DFT results

compound  space group  case  theory  remark  result
LaRu4P4  P4/mmm  -  DFT-r2SCAN  -  real permittivity ε′ at 633 nm 6.2; imaginary part of the dielectric constant at a wavelength of 633 nm 17
SrInSn3  Pnma  -  DFT-r2SCAN  -  absolute value of eQV_zz/h at the indium nucleus 74.9 MHz; highest NQR transition frequency for In 12.1 MHz
KNiIrBr6  P312  -  r2SCAN+U+rVV10  -  average atomic basin volume of potassium from Bader analysis 22.4 Å³; average atomic basin volume of nickel from Bader analysis 11.1 Å³; average atomic basin volume of iridium from Bader analysis 16.4 Å³; average atomic basin volume of bromine from Bader analysis 34.4 Å³
CdSnSeO6  P312  -  DFT-r2SCAN  without LO-TO splitting  highest-frequency Γ mode without LO–TO splitting 676 cm^-1
BaP  P-62m  -  r2SCAN+rVV10  -  C11 62.5 GPa; C12 31.8 GPa; C13 28.9 GPa; C33 65.8 GPa; C44 23.5 GPa
CoSb3 (110) (Im-3)/InGaSb2 (100) (P-4m2) [zincblende (110)] stack  -  -  r2SCAN+rVV10  -  minimum distance across the interface d_min 2.35 Å; interface dipole -0.231 eV
Pna21 BiInO3(100) on F-43m CdTe(110)  -  -  r2SCAN+rVV10  -  work of separation per unit area 0.46 J/m^2; minimum distance across the interface d_min 2.21 Å; interface dipole -0.36 eV
Th3P4-type Zr3N4  -  (100) surface plane, terminated by a half-occupied layer of Zr, with 2 N beneath, from the bulk band edges  DFT-r2SCAN  -  surface ionization potential 3.44 eV
Lu6In2N  Fm-3m  on the lattice of Sc6In2N  DFT-PBEsol  -  Poisson's ratio (Hill) 0.265; longitudinal sound velocity vl (polycrystalline) 4.153 km/s; polycrystalline transverse sound velocity 2.350 km/s; θD^el 288.4 K
MoReSe4  -  two-dimensional structure  DFT (LDA)  -  E_vac − EF 4.54 eV
Ga2Te5  I4/m  at 600 K  r2SCAN+rVV10  -  median mean free path Λ of thermal energy carriers 27 nm; median vg (heat carriers) 1.6 km/s; median phonon lifetime (heat-carrying modes) 16 ps
KNa3Al4Si4O16  P2_1  -  r2SCAN+rVV10  -  magnetic moment 0.00 μB per atom